AgCu4(PO4)3 (C2/c) was studied in r2SCAN+U, where its V/N equals 11.3 Å^3/atom.
Within r2SCAN, Na2PuAlH8 (P2/m) is found to have a first-neighbor distance r(Al–H) of 1.70 Å, a nearest-neighbour H–H distance of 2.09 Å, a first-neighbor distance r(Na–H) of 2.15 Å and a first-neighbor distance r(Pu–H) of 2.31 Å.
Within HSE06, a beryllium atom occupying a gallium lattice site in cubic GaSb is found to have a total magnetic moment in charge state -1 of 0 μB.
Within PET-OMat-S (machine-learned potential), Al6 Ta1 V1 (No. 65) (-1% biaxial strain in the (010) plane) is found to have a V/N of 15.2 Å^3/atom.
perovskite RbMnF3 (No. 221) was studied in r2SCAN+U, where its formation energy from the elements equals -3.04 eV per atom.
Cu1 Mg30 O32 V1 (No. 47) was studied in r2SCAN+U, where its absolute difference between majority- and minority-spin VBM energies equals 0.02 eV and its conduction band edge splitting ΔE_c between spin channels equals 1.22 eV.
Within r2SCAN+U, Cl6 Mg1 Na1 V1 (No. 163) is found to have an absolute value of eQV_zz/h at the magnesium nucleus of 0.973 MHz, a highest Mg NQR frequency of 0.292 MHz, a V_zz(V) of 7.59 ×10²¹ V/m², a quadrupole asymmetry parameter for vanadium of 0.00, an absolute value of eQV_zz/h at the vanadium nucleus of 9.54 MHz and a highest V NQR frequency of 2.04 MHz.
Within HSE06, Ag2 Hg1 Se3 Si1 Te1 (No. 8) is found to have a formation energy from the elements of -0.32 eV per atom.
CoVS3 (P21/m) was studied in HSE06, where its computed energy gap equals 1.19 eV.
Within HSE06, Ti on Mg's site next to a vacancy of Mg in MgO (Fm-3m) (remark: shallow levels aren't counted) is found to have a highest stable q of 2 e and a most negative thermodynamically stable charge state of -2 e.
Within r2SCAN + spin-orbit coupling, Bi3 Co3 Mg1 Nb2 (No. 9) is found to have a r2SCAN-calculated gap including spin-orbit effects of 1.00 eV.
The 119Sn Mössbauer spectrum of Ca1 Mg4 Sn3 (No. 123) was studied in r2SCAN, where its average isomer shift relative to CaSnO3 or SnO2 equals 1.79 mm/s.
Within HSE06, Ga1 Li4 O6 Pt1 (No. 5) is found to have a max abs(m) in Pt atomic spheres of 0.38 μB and a max abs(m) in O atomic spheres of 0.14 μB.
Co1 Mn2 S4 (No. 227) was studied in r2SCAN, where its V_zz(Co) equals 0.00 ×10²¹ V/m², its V_zz(Mn) equals 0.19 ×10²¹ V/m², its quadrupole asymmetry parameter for manganese equals 0.00, its absolute value of eQV_zz/h at the manganese nucleus equals 1.52 MHz, its highest Mn NQR frequency equals 0.455 MHz and its V_zz(S) equals 0.23 ×10²¹ V/m².
Br6 Cd1 Li1 Sc1 (No. 163) was studied in r2SCAN+rVV10 shifted to the HSE06 gap, where its long-wavelength index of refraction equals 1.98, its electronic dielectric constant equals 3.91, its 589 nm refractive index equals 2.04, its birefringence Δn at long wavelengths equals 0.018, its birefringence (λ = 589 nm) equals 0.020 and its Abbe number equals 21.
cubic ZnS(110)/cubic La2Hf2O7(110) was studied in r2SCAN+rVV10 with HSE06 band edges, where its ΔE_v (film relative to the substrate) equals 1.39 eV and its ΔE_c (film relative to the substrate) equals -1.11 eV.
Be1 Cd1 Se2 (No. 122) was studied in r2SCAN, where its rms thermal displacement of Cd atoms parallel to c at 298 K equals 0.125 Å, its u_rms of Cd perpendicular to c at 298 K equals 0.112 Å, its rms thermal displacement of Be atoms parallel to c at 298 K equals 0.104 Å, its u_rms of Be perpendicular to c at 298 K equals 0.104 Å, its rms thermal displacement of Se atoms parallel to c at 298 K equals 0.097 Å and its u_rms of Se perpendicular to c at 298 K equals 0.092 Å.
Within r2SCAN, the Co_Si + Si_Co antisite pair in Co1 Si2 Zr2 (No. 12) (charge: 0) is found to have a formation energy of a close antisite pair of 2.17 eV.
Ag1 Cr1 F4 (No. 14) was studied in r2SCAN+U, where its saturation magnetization equals 0.45 T.
Zn2HfO4 (C2/m) was studied in HSE06, where its computed smallest direct gap equals 4.582 eV.
Within r2SCAN, Cd3 Pb3 Th2 (No. 47) is found to have a bare Drude plasma energy of 5.03 eV, a minimum principal-axis bare plasma energy ħω_p,min of 4.87 eV, a position of the lowest plasmon resonance of 12.55 eV, a localized surface plasmon resonance quality factor −ε_1/ε_2 at 633 nm of 0.51, an absorptance averaged over the solar spectrum in the opaque limit of 31 % and a daylight transmittance of a 10 nm film of 27 %.
Al5 Ba1 Co2 (No. 71) was studied in r2SCAN, where its modulus of rigidity (G) equals 48.5 GPa, its elastic modulus equals 115 GPa, its Poisson coefficient equals 0.18, its mass density equals 4.32 g/cm³, its bulk modulus −V(∂P/∂V) equals 56.0 GPa and its universal elastic anisotropy index equals 0.71.
Within PBEsol, Al1 As1 In5 N5 (No. 156) is found to have a V/N of 16.2 Å^3/atom.
Within HSE06, Ga4 O7 Sr1 (No. 15) is found to have a computed largest spacing between adjacent energy levels near the Fermi level of 4.337 eV and a computed highest occupied to lowest unoccupied eigenvalue gap of 4.337 eV.